- KCuSe in P63/mmc: DFT (r2SCAN) rms vibrational amplitude of potassium in the c direction at 298 K 0.124 Å, rms vibrational amplitude of potassium in a direction perpendicular to c at 298 K 0.133 Å, rms vibrational amplitude of copper in the c direction at 298 K 0.122 Å, rms vibrational amplitude of copper in a direction perpendicular to c at 298 K 0.111 Å, rms vibrational amplitude of selenium in the c direction at 298 K 0.137 Å, rms vibrational amplitude of selenium in a direction perpendicular to c at 298 K 0.093 Å
- BaSrMo2O8 in I-4m2: DFT (r2SCAN) rms vibrational amplitude of barium in the c direction at 298 K 0.081 Å, rms vibrational amplitude of barium in a direction perpendicular to c at 298 K 0.122 Å, rms vibrational amplitude of strontium in the c direction at 298 K 0.092 Å, rms vibrational amplitude of strontium in a direction perpendicular to c at 298 K 0.125 Å, rms vibrational amplitude of molybdenum in the c direction at 298 K 0.083 Å, rms vibrational amplitude of molybdenum in a direction perpendicular to c at 298 K 0.119 Å
- K2Zr(IO3)6 in R-3: DFT (r2SCAN) rms vibrational amplitude of potassium in the c direction at 298 K 0.149 Å, rms vibrational amplitude of potassium in a direction perpendicular to c at 298 K 0.150 Å, rms vibrational amplitude of zirconium in the c direction at 298 K 0.100 Å, rms vibrational amplitude of zirconium in a direction perpendicular to c at 298 K 0.096 Å, rms vibrational amplitude of iodine in the c direction at 298 K 0.102 Å, rms vibrational amplitude of iodine in a direction perpendicular to c at 298 K 0.101 Å
- AlTa3(PO4)6 in R3: DFT (r2SCAN) rms vibrational amplitude of oxygen in the c direction at 298 K 0.114 Å, rms vibrational amplitude of oxygen in a direction perpendicular to c at 298 K 0.112 Å
- paradamite (Zn2(AsO4)(OH)): DFT (r2SCAN) As a-axis RMS displacement at 298 K 0.079 Å, b-axis RMS displacement of As at 298 K 0.072 Å, rms vibrational amplitude of arsenic in the c direction at 298 K 0.075 Å, O a-axis RMS displacement at 298 K 0.103 Å, b-axis RMS displacement of O at 298 K 0.094 Å, rms vibrational amplitude of oxygen in the c direction at 298 K 0.101 Å
- Co3(C2O4)(SeO3)2 in C2/m: r2SCAN+U Co a-axis RMS displacement at 298 K 0.086 Å, b-axis RMS displacement of Co at 298 K 0.090 Å, rms vibrational amplitude of cobalt in the c direction at 298 K 0.101 Å, C a-axis RMS displacement at 298 K 0.085 Å, b-axis RMS displacement of C at 298 K 0.108 Å, rms vibrational amplitude of carbon in the c direction at 298 K 0.085 Å
- La2MnZrS6 in P2_1/c: DFT (r2SCAN) La a-axis RMS displacement at 298 K 0.109 Å, b-axis RMS displacement of La at 298 K 0.087 Å, rms vibrational amplitude of lanthanum in the c direction at 298 K 0.106 Å, Mn a-axis RMS displacement at 298 K 0.114 Å, b-axis RMS displacement of Mn at 298 K 0.112 Å, rms vibrational amplitude of manganese in the c direction at 298 K 0.103 Å
- CaGeSeO6 in P312: DFT (r2SCAN) rms vibrational amplitude of calcium in the c direction at 298 K 0.071 Å, rms vibrational amplitude of calcium in a direction perpendicular to c at 298 K 0.084 Å, rms vibrational amplitude of germanium in the c direction at 298 K 0.075 Å, rms vibrational amplitude of germanium in a direction perpendicular to c at 298 K 0.057 Å, rms vibrational amplitude of selenium in the c direction at 298 K 0.068 Å, rms vibrational amplitude of selenium in a direction perpendicular to c at 298 K 0.055 Å
- CsHg5Cl11 in C2/m: r2SCAN+rVV10 Cl a-axis RMS displacement at 298 K 0.180 Å, b-axis RMS displacement of Cl at 298 K 0.179 Å, rms vibrational amplitude of chlorine in the c direction at 298 K 0.170 Å
- CaLaNS in R3m: DFT (r2SCAN) rms vibrational amplitude of sulfur in the c direction at 298 K 0.084 Å, rms vibrational amplitude of sulfur in a direction perpendicular to c at 298 K 0.087 Å
- Ba8Te4Se3S in R-3m: r2SCAN+rVV10 rms vibrational amplitude of sulfur in the c direction at 298 K 0.116 Å, rms vibrational amplitude of sulfur in a direction perpendicular to c at 298 K 0.116 Å
- BaBAsS4 in Pnma: r2SCAN+rVV10 As a-axis RMS displacement at 298 K 0.127 Å, b-axis RMS displacement of As at 298 K 0.112 Å, rms vibrational amplitude of arsenic in the c direction at 298 K 0.125 Å, S a-axis RMS displacement at 298 K 0.145 Å, b-axis RMS displacement of S at 298 K 0.127 Å, rms vibrational amplitude of sulfur in the c direction at 298 K 0.122 Å
- Er(SeO3)Cl in Pnma: DFT (r2SCAN) Er a-axis RMS displacement at 298 K 0.099 Å, b-axis RMS displacement of Er at 298 K 0.077 Å, rms vibrational amplitude of erbium in the c direction at 298 K 0.081 Å, Se a-axis RMS displacement at 298 K 0.094 Å, b-axis RMS displacement of Se at 298 K 0.095 Å, rms vibrational amplitude of selenium in the c direction at 298 K 0.096 Å
- Li3CeSb2 in P-3m1: DFT (r2SCAN) rms vibrational amplitude of lithium in the c direction at 298 K 0.154 Å, rms vibrational amplitude of lithium in a direction perpendicular to c at 298 K 0.143 Å, rms vibrational amplitude of cerium in the c direction at 298 K 0.087 Å, rms vibrational amplitude of cerium in a direction perpendicular to c at 298 K 0.089 Å, rms vibrational amplitude of antimony in the c direction at 298 K 0.095 Å, rms vibrational amplitude of antimony in a direction perpendicular to c at 298 K 0.092 Å
- Mg2ZrO4 in C2/m: DFT (r2SCAN) O a-axis RMS displacement at 298 K 0.081 Å, b-axis RMS displacement of O at 298 K 0.073 Å, rms vibrational amplitude of oxygen in the c direction at 298 K 0.079 Å
- IrAsS in Pca21: DFT (r2SCAN) Ir a-axis RMS displacement at 298 K 0.047 Å, b-axis RMS displacement of Ir at 298 K 0.047 Å, rms vibrational amplitude of iridium in the c direction at 298 K 0.048 Å, As a-axis RMS displacement at 298 K 0.053 Å, b-axis RMS displacement of As at 298 K 0.053 Å, rms vibrational amplitude of arsenic in the c direction at 298 K 0.053 Å